Computed values

With DFT (r2SCAN), we obtain for YNiIr2Al4 in R-3m, no. 166 a worst-axis ρ_0λ of 22.6 ×10⁻¹⁶ Ω m².
Calculations on AuCuCoSn in P3m1, no. 156 (at 10 GPa) with DFT (PBEsol) yield a mean density of states in a window of roughly ±0.2 eV centred on E_F of 0.609 states/eV per atom, a Fermi velocity averaged over the Fermi surface of 3.658 10⁵ m/s, a direction-averaged Drude plasma frequency of 4.182 eV, a free-carrier plasma energy in the ab plane of 4.435 eV, a bare c-axis plasma frequency ω_p,c of 3.626 eV and an orientation-averaged ρλ product of 11.77 10⁻¹⁶ Ω m².
With r2SCAN+U shifted to the HSE06 gap, we obtain for Mg2Cr3O8 in P63mc, no. 186 a theoretical absorption onset energy minus bandgap of 0.09 eV, an E_onset (direct absorption, α = 10/μm) of 2.34 eV, a direct-transition absorption coefficient α(589 nm) of 0.00 per μm and a maximum theoretical PV efficiency for a 0.5-micrometer-thick absorber (direct absorption only) of 18.5 %.
Calculations on Y2Pt3Zn in P63/mmc with DFT (r2SCAN) yield a 400–700 nm absorption cross section per volume of a sphere in water in the small-particle limit of 14 μm²/μm³ and a 700–1350 nm absorption cross section per volume of a sphere in water in the small-particle limit of 5.4 μm²/μm³.
Calculations on TiSnO4 in Pnc2, no. 30 with DFT (r2SCAN) yield an elastic shear modulus of 88 GPa and a Young's modulus of 230 GPa.
With HISS, we obtain for Nb2Ti3Mo4 in P-3m1, no. 164 a theoretical bandgap of 0.00 eV.
With DFT (r2SCAN), we obtain for Cs2PbO3 in Cmcm, no. 63 a volume per atom of 22.6 A^3/atom.
With r2SCAN+U+rVV10, we obtain for C22H34CoN2O20Zn in P-1, no. 2 an energy above the convex hull of 106 meV per atom and a ρ of 1.84 g/cc.
With DFT (PBEsol), we obtain for LiY2AuO2Te2 in P-4m2, no. 115 a softest optical mode frequency at q = 0 (negative if unstable) of 39.50 cm-1.
With DFT (r2SCAN), we obtain for the (10-11) Mg2PtZn3 surface in R-3m, no. 166 (terminated by a half-occupied layer of Zn, with Mg beneath) an out-of-plane displacement of outer zinc atoms (positive away from the slab centre) of -0.06 Å.
With DFT (r2SCAN), we obtain for Zr2ZnN in P63/mmc, no. 194 a Zr 4d contribution to N(E_F) in states per eV per Zr atom of 0.59, a Zn 3d contribution to N(E_F) in states per eV per Zn atom of 0.016 and a N 2p contribution to N(E_F) in states per eV per N atom of 0.069.
Calculations on TiCuSb in I4/mmm, no. 139 with DFT (r2SCAN) yield a ⟨q_Bader⟩(Ti) of 1.26 e, a ⟨q_Bader⟩(Cu) of -0.24 e and a ⟨q_Bader⟩(Sb) of -1.03 e.